Computed values

hercynite (FeAl<sub>2</sub>O<sub>4</sub>) by r2SCAN+rVV10 → local spin moment on Fe 3.23 μB
ScI<sub>3</sub>, isolated sheet by GGA-PBEsol → computed width of the largest electronic gap close to E<sub>F</sub> 2.083 eV, computed E<sub>LUMO</sub> − E<sub>HOMO</sub> 2.083 eV